First-principles data

| Formula | Space group | Theory | Spin-only magnetisation [T] |
|---|---|---|---|
| Fe6CoNi | R-3m | r²SCAN with spin–orbit coupling | 2.41 |
| Ni₂PtAl | P4/mmm | r²SCAN with spin–orbit coupling | 0.21 |
| TaMnGe | Pnma | r²SCAN with spin–orbit coupling | 0.57 |
| Ni₄Pd₂Pt₃ | C2/m | r²SCAN with spin–orbit coupling | 0.51 |
| Li₂SrMnBr₆ | R3 | r²SCAN with spin–orbit coupling | 0.22 |
| FeNi₉Pt₂ | P4/mmm | r²SCAN with spin–orbit coupling | 0.90 |
| LaCoCuGe2 | I-4m2 | r²SCAN with spin–orbit coupling | 0.22 |
| ZrMnAl | Amm2 | r²SCAN with spin–orbit coupling | 0.26 |